compound	symmetry	method	result
Rb3KU2Se6	C2/m	r2SCAN+rVV10	mean atomic volume 32.7 Å^3/atom
Hf3Ni12Ga	P4/mmm	DFT-r2SCAN	resistivity × MFP, worst axis 57.0 ×10⁻¹⁶ Ω m²; spin polarization of the current 9 %